Simulation summary

At the PBEsol level, monoclinic Al2SeSTe (Cc, #9) (same cell size and shape as Ga2SeSTe) shows a lowest optical phonon at the zone centre (negative if imaginary) of 48.34 cm⁻¹. At the r2SCAN level, HfGe (Fm$\bar{3}$m, cubic) shows a plasma frequency of 3.29 eV, a rms Fermi velocity of 6.20 ×10⁵ m/s and a resistivity times mean free path of 29.7 ×10⁻¹⁶ Ω m².